Computed values

* RaGeS3 [P21/c, No. 14]: r2SCAN+rVV10 net magnetic moment μ 0.00 μ_B/atom
* NaNi2O4 [P2/m, No. 10]: r2SCAN+U (remark: the magnetic order is undecided) net magnetic moment μ 0.14 μ_B/atom
* Er4BiSb3 [Pm-3m, No. 221]: r2SCAN (remark: 4f moments left out) net magnetic moment μ 0.00 μ_B/atom
* InMn2Rh3 [P4/mmm, No. 123]: PBEsol net magnetic moment μ 1.37 μ_B/atom
* BaMnP2Se8 [P-3, No. 147], (10-10) surface, thickness t = 10.5 Å: r2SCAN net magnetic moment μ 0.25 μ_B/atom
* TiSn2O4 [P42/mbc, No. 135]: PBEsol net magnetic moment μ 0.00 μ_B/atom
* NiNb2O6 [Pbcn, No. 60]: optB86b-vdW (remark: in its own antiferromagnetic order) net magnetic moment μ 0.00 μ_B/atom
* Ti6Cr6Ge3SiSb2 [P-6, No. 174]: PBEsol net magnetic moment μ 0.27 μ_B/atom